Computed values

1. CaO₆I₂ in C2/c: DFT (PBEsol) theoretical minimum direct energy gap 3.246 eV
2. ordered Zr₀.₇₅Ti₀.₂₅SnO₃ in Pm: r2SCANh (remark: without LO-TO splitting) highest Γ-point phonon frequency 767 cm^-1
3. Sc3BSn in R-3m, Sb substituting for Sn, 1 in 7: MACE-MPA-0 (machine-learned potential) ΔE_sub -0.27 eV
4. PbCeV₂O₈ (lead cerium vanadium oxide) in I4̄m2: r2SCAN meta-GGA formation energy per atom -2.67 eV per atom
5. ScIr₂O₆ (scandium iridium oxide) in P3̄1m: HSE06 hybrid DFT maximum absolute local magnetic moment on Ir (atomic-sphere integration) 0.69 μ_B, maximum absolute local magnetic moment on O (atomic-sphere integration) 0.16 μ_B
6. CaCuGa₄ intermetallic in Cmcm: r2SCAN meta-GGA total magnetic moment per atom 0.00 μB/atom
7. PaFr₂At₆ in Fm3̄m: r2SCAN+rVV10 average partial charge on francium by Bader partitioning 0.83 e, average partial charge on protactinium by Bader partitioning 1.96 e, average partial charge on astatine by Bader partitioning -0.60 e
8. fluorite-type lutetium dihydride: r2SCAN meta-GGA a-axis lattice constant 5.004 Å [experimental value: a = 5.033 Å (fluorite type)]
9. PtCuAu₃ intermetallic in C2/c: r2SCAN meta-GGA real part of the dielectric function at 633 nm -7.9, imaginary dielectric function ε2(633 nm) 15
10. vanadium(IV) oxide(B), (001) slab, outermost layer O, subsurface V: r2SCAN meta-GGA work function φ 6.04 eV [experimental value: VO2 (P21/c): work function 4.81 eV]
11. Y₆C₃Te in P2₁/m: r2SCAN meta-GGA elastic constant C46 0.5 GPa
12. LaPtO₃ (lanthanum platinum oxide) in Pbcm: r2SCAN meta-GGA √⟨u_a²⟩ of O at 298 K 0.100 Å, u_rms(O) along b at 298 K 0.092 Å, u_rms,∥c(O, 298 K) 0.080 Å
13. AgNaSiF₆ in P312: r2SCAN meta-GGA n(Ag 4d) per atom summed over filled states 10, centroid of the occupied Ag 4d PDOS (E_VBM = 0) -0.63 eV, n(Si 3p) per atom summed over filled states 0.6, centroid of the occupied Si 3p PDOS (E_VBM = 0) -6.54 eV, n(F 2p) per atom summed over filled states 5.7, centroid of the occupied F 2p PDOS (E_VBM = 0) -4.44 eV
14. ScAu/InP(001): r2SCAN meta-GGA interface energy E_int -0.27 J/m2
15. Li4Lu2O5 in Cmmm: r2SCAN meta-GGA energy above hull (E_hull) 57 meV/atom, E_coh per atom 5.45 eV per atom, density 5.94 g cm⁻³
16. YIr₂Al₁₀ intermetallic in Cmcm: r2SCAN meta-GGA Vzz(Y) 2.44 ×10²¹ V/m², quadrupole asymmetry parameter for yttrium 0.66
17. ordered AlSb₀.₅As₀.₅ in P4̄m2, electrons: r2SCAN + spin-orbit coupling S at carrier concentration 1e+18 cm⁻³ and T = 900 K -480 μV/K, S at carrier concentration 1e+19 cm⁻³ and T = 900 K -300 μV/K, S at carrier concentration 1e+20 cm⁻³ and T = 900 K -162 μV/K
18. CaCu₆As₂ (calcium copper arsenide) in P4/mmm: r2SCAN meta-GGA elastic shear modulus 23.4 GPa, Young's modulus of elasticity 64.3 GPa, Poisson's coefficient ν 0.37, density 6.94 g cm⁻³, incompressibility K 81.3 GPa, universal elastic anisotropy index 2.8
19. V₂Rh₉Zn intermetallic in P4/mmm: r2SCAN meta-GGA total magnetic moment per atom 0.00 μB/atom
20. Sc₄Rh₃ intermetallic in R3̄m: r2SCAN meta-GGA CIE L* 77, a* -2, CIELAB yellow-blue coordinate b* 15, CIELAB chroma C* 15
21. Fe₂Ti₂O₇ (iron titanium oxide) in C2/m: HSE06 hybrid DFT formation energy per atom -2.48 eV per atom
22. Ag₄MnSe₄ (silver manganese selenide) in I4̄2m: r2SCAN meta-GGA mean atoms-in-molecules (AIM) basin volume for Ag 20.5 Å^3, mean atoms-in-molecules (AIM) basin volume for Mn 12.0 Å^3, mean atoms-in-molecules (AIM) basin volume for Se 27.1 Å^3
23. KIrS₂ (potassium iridium sulfide) in R3m, +3% uniaxial deformation along [0001]: MS0 cell volume per atom 20.6 Å³/atom
24. cubic YH₂(110)/α-BiNbO₄(010) interface: r2SCAN+rVV10 with HSE06 band edges (remark: this method failed a lab check: a barrier's change between two metals on one substrate) Schottky barrier height for holes 3.28 eV
25. TiCuZnSn intermetallic in Pmmm: r2SCAN meta-GGA absolute value of the nuclear quadrupole coupling constant of copper 14.4 MHz, highest nuclear quadrupole resonance frequency of copper 7.44 MHz, Vzz(Zn) 4.14 ×10²¹ V/m², quadrupole asymmetry parameter for zinc 0.75, absolute value of the nuclear quadrupole coupling constant of zinc 12.2 MHz, highest nuclear quadrupole resonance frequency of zinc 3.36 MHz
26. IrNi7 in Fm-3m: optB88-vdW formation energy per atom 0.02 eV per atom
27. MgV₅O₁₀ (magnesium vanadium oxide) in P1: r2SCAN + spin-orbit coupling magneto-crystalline anisotropy energy density K_MCA 0.063 MJ/m³, MAE 0.014 meV per magnetic atom, total spin magnetisation (μ₀M_spin) 0.47 T
28. C₇H₇LaN₂O₈ in P1̄, electrons: r2SCAN + spin-orbit coupling (remark: The electrons are so heavy that they may hop rather than move in bands, which the calculation assumes) S at carrier concentration 1e+18 cm⁻³ and T = 300 K -696 μV/K, S at carrier concentration 1e+19 cm⁻³ and T = 300 K -497 μV/K, S at carrier concentration 1e+20 cm⁻³ and T = 300 K -299 μV/K, S at carrier concentration 1e+21 cm⁻³ and T = 300 K -95 μV/K
29. Ga3AlSb4 in P-43m, Ga on Al's site, in the growth that favours it most: r2SCAN+rVV10 with HSE06 band edges formation energy in the 0 charge state with the Fermi level at the valence band maximum -0.06 eV
30. ordered Rb₀.₅Na₀.₅PbI₃ in R3: r2SCAN+rVV10 centroid of the occupied I 5p PDOS (E_VBM = 0) -1.51 eV
31. TiNiCu intermetallic in I4mm: r2SCAN meta-GGA width of the energy range where the principal components of Re ε differ in sign 0.00 eV, interband ε2 averaged over 800–2500 nm 17
32. Ba₂LaO₃ (barium lanthanum oxide) in Immm: r2SCAN meta-GGA √⟨u_a²⟩ of Ba at 298 K 0.087 Å, u_rms(Ba) along b at 298 K 0.082 Å, u_rms,∥c(Ba, 298 K) 0.090 Å, √⟨u_a²⟩ of La at 298 K 0.069 Å, u_rms(La) along b at 298 K 0.103 Å, u_rms,∥c(La, 298 K) 0.082 Å